Formula; Symmetry; System; Theory; Result
C10H12CuN8S2; P21/c, No. 14; -; r2SCAN+rVV10; bulk modulus 16 GPa
InVSbF6; P3; -; r2SCAN+U+rVV10; "layer thickness between outermost nuclei 3.52 Å; layer strain when freed -1.2 %; layer spacing in the crystal 4.90 Å; shortest contact between layers 2.88 Å"
FeAsO4; C2, No. 5; substitutional Mn on the Fe site, substitution level 1/4; PBEsol; "net spin moment of the cell 1 μB; largest spin moment on one atom 3.684 μB"
ordered GaSb0.5As0.5; I-42d, No. 122; Ga vacancy, optimal growth conditions for forming the defect; r2SCAN+rVV10 with HSE06 band edges; formation energy with Fermi level in mid gap 2.04 eV